{"compound": "BaCuScS₃", "space_group": "Cmcm", "system": "Mg atom occupying a Sc lattice site, in the growth that favours it most", "method": "r2SCAN with HSE06 band edges", "formation energy with Fermi level at valence band top (charge 0) [eV]": 0.71, "formation energy with Fermi level at valence band top (charge -1) [eV]": 0.74}
{"compound": "CuMg₂GaS₄", "space_group": "I4̄2m", "system": "Zn atom occupying a Cu lattice site, in the growth that favours it most", "method": "r2SCAN with HSE06 band edges", "remark": "further charges may be stable", "formation energy with Fermi level at valence band top (charge +1) [eV]": -1.29, "formation energy with Fermi level at valence band top (charge -1) [eV]": 4.45}
{"compound": "Cu₂MgSiS₄", "space_group": "I4̄2m", "system": "Mg on the Si site, in the growth that favours it most", "method": "r2SCAN with HSE06 band edges", "remark": "further charges may be stable", "formation energy with Fermi level at valence band top (charge -2) [eV]": 4.21}
{"compound": "AgCuCdSiS₄", "space_group": "I4̄", "system": "vacant Si site, in the growth that favours it most", "method": "r2SCAN with HSE06 band edges", "formation energy with Fermi level at valence band top (charge +2) [eV]": 2.24, "formation energy with Fermi level at valence band top (charge +1) [eV]": 3.05, "formation energy with Fermi level at valence band top (charge -4) [eV]": 10.13}
{"compound": "Pr4Ga2O9", "space_group": "P21/c", "system": "Pr vacancy, site 4e at 0.17 0.62 0.57, in the growth that favours it most", "method": "r2SCAN with HSE06 band edges", "remark": "further charges may be stable", "formation energy with Fermi level at valence band top (charge -3) [eV]": 10.62}
{"compound": "Sr₃ZnPdO₆", "space_group": "R3̄c", "system": "Zn on the Pd site, in the growth that favours it most", "method": "r2SCAN with HSE06 band edges", "formation energy with Fermi level at valence band top (charge -2) [eV]": 5.24}
{"compound": "Ca₂Mg₂GeSi", "space_group": "P4mm", "system": "B atom occupying a Ge lattice site, in the growth that favours it most", "method": "r2SCAN with HSE06 band edges", "formation energy with Fermi level at valence band top (charge 0) [eV]": 1.83, "formation energy with Fermi level at valence band top (charge -1) [eV]": 1.84}
{"compound": "CaPdP₂O₇", "space_group": "Imma", "system": "C atom occupying an O lattice site, site 16j at 0.22 0.14 0.44, in the growth that favours it most", "method": "r2SCAN with HSE06 band edges", "remark": "further charges may be stable", "formation energy with Fermi level at valence band top (charge 0) [eV]": 6.58, "formation energy with Fermi level at valence band top (charge -1) [eV]": 8.14}